Calculated properties

With PET-OMAD-S (machine-learned potential), we obtain for Ca3MgSe4 [Pm-3m] a ΔE_f of -1.82 eV per atom.

With vdW-DF2, we obtain for BaCa2Ga4 intermetallic [Immm] a ΔE_f of -0.52 eV per atom.

Calculations on Ru2NiAl2 intermetallic [I4mm] with WC (remark: doubtful: it includes the strain energy of another functional's geometry) yield a ΔE_f of -0.40 eV per atom.

With r2SCAN+U, we obtain for the copper rhodium oxide CuRh2O6 [P4_2/mnm] a ΔE_f of -0.80 eV per atom.

Calculations on Rb2NaRhI4Br2 [C2/m] with PET-MAD-S 1.6 (machine-learned potential) yield a ΔE_f of -1.33 eV per atom.

With DFT-PBEsol, we obtain for C10H8As3O6Nb [C2] (remark: doubtful: it includes the strain energy of another functional's geometry) a ΔE_f of -0.17 eV per atom.

With DFT (r2SCAN), we obtain for MoMnRuAl intermetallic [F-43m] a ΔE_f of -0.24 eV per atom.

Calculations on Ag2CdSiSTe3 [Cm] with DFT-PBEsol yield a ΔE_f of -0.19 eV per atom.

Calculations on the copper silicide Cu5Si2 [Cmcm] with DFT (r2SCAN) yield a ΔE_f of 0.04 eV per atom.

With rev-vdW-DF2, we obtain for Mg2Rh6C [Fm-3m] a ΔE_f of -0.22 eV per atom.

With PET-OMat-S (machine-learned potential), we obtain for KNi2S2 [I4/mmm] a ΔE_f of -0.59 eV per atom.

Calculations on ScZr5Be2B10 [C2/m] with DFT (r2SCAN) yield a ΔE_f of -0.90 eV per atom.

With DFT (r2SCAN), we obtain for thallium(III) fluoride [Pnma] a ΔE_f of -2.01 eV per atom. Experimentally, TlF3 (Pnma) has a formation enthalpy of -573.2 kJ/mol, or -1.485 eV/atom (298 K).

With hybrid DFT (HSE06), we obtain for SrV3NSe4 [P2/m] a ΔE_f of -1.37 eV per atom.

Calculations on the lanthanum mercury germanide La2HgGe2 [P4/mbm] with DFT (r2SCAN) yield a ΔE_f of -0.81 eV per atom.

With r2SCAN+rVV10, we obtain for Sn4SiSe6 [Cc] a ΔE_f of -0.38 eV per atom.

Calculations on the sodium palladium zirconium fluoride NaPdZr2F11 [C2/m] with DFT (r2SCAN) yield a ΔE_f of -3.39 eV per atom.

With MS-B86bl, we obtain for MgZrSb [I4/mmm] (remark: doubtful: it includes the strain energy of another functional's geometry) a ΔE_f of -0.53 eV per atom.

With hybrid DFT (HSE06), we obtain for NiCu5Al4 intermetallic [P3m1] a ΔE_f of 0.00 eV per atom.

Calculations on BaPt2Sb2 [P4/nmm] with DFT (r2SCAN) yield a ΔE_f of -0.89 eV per atom.

Calculations on LiLa2CuO2S2 [P-4m2] with DFT (r2SCAN) yield a ΔE_f of -2.51 eV per atom.

Calculations on SrLaCu2 intermetallic [R3m] with r2SCAN+rVV10 yield a ΔE_f of -0.05 eV per atom.

Calculations on Ti4Pt2In5 intermetallic [P2/m] with DFT (r2SCAN) yield a ΔE_f of -0.50 eV per atom.

Calculations on Ni14AlSi [P4/mmm] with DFT (r2SCAN) yield a ΔE_f of -0.18 eV per atom.